DFT results

According to r²SCAN+SOC, the (100) surface of SrAu5Zn [I-4m2] (7.1 Å film) has a theoretical electronic band gap of 0.0 eV.